Ho2Pt (Pnma) was studied in DFT-r2SCAN, where its unit-cell volume equals 291.2 Å³ and its number of formula units Z equals 4.

γ-TiCu (P4/nmm) was studied in SOGGA, where its unit-cell volume (4 atoms) equals 54.95 Å³.